C34H28CaN2O8P2 (space group C2) by r2SCAN+rVV10 -> elastic constant (C11) 16.2 GPa, elastic constant (C12) 9.8 GPa, elastic constant (C13) 12.9 GPa, elastic constant (C22) 24.0 GPa, elastic constant (C23) 8.1 GPa, elastic constant (C33) 49.1 GPa
Sc2NiGe (space group P21/m) by DFT (PBEsol) -> resistivity times mean free path 47.9 10⁻¹⁶ Ω m², resistivity times mean free path, along the best axis 26.9 10⁻¹⁶ Ω m², resistivity times mean free path, along the worst axis 123.8 10⁻¹⁶ Ω m², spin polarisation of the current, negative for the minority spin 0.00 %